PBEsol run on antifluorite Na2Se (space group Fm-3m) finished: volume of the conventional unit cell (Z = 4) = 309.2 Å³
PBEsol run on In7P4Sb3 (space group R3m, no. 160) finished: volume of the conventional unit cell (hexagonal axes) = 1225 Å³, number of atoms in the cell = 42
SevenNet-l3i5 (machine-learned potential) run on Au2Ga2Te3Se (space group C2, no. 5) finished: volume of the conventional unit cell (16 atoms) = 482.3 Å³
r²SCAN run on LuNi4In (space group F-43m, no. 216) finished: volume of the conventional unit cell (Z = 4) = 331.7 Å³, volume per atom = 13.82 Å³
mBEEF run on HfSeH2 (space group R3m, no. 160) finished: volume of the conventional unit cell (hexagonal axes) = 141.4 Å³, number of atoms in the cell = 12
PBE run on rock-salt ScC (space group Fm-3m) finished: volume of the conventional unit cell (Z = 4) = 102.6 Å³, volume per atom = 12.82 Å³
r2SCAN+D4 run on CuGaCl4 (space group P-42c, no. 112) finished: volume of the conventional unit cell = 287.8 Å³, number of formula units Z = 2
PBEsol run on Mg6SiGe2 (space group Immm, no. 71) finished: volume of the conventional unit cell (18 atoms) = 383.7 Å³, volume per atom = 21.31 Å³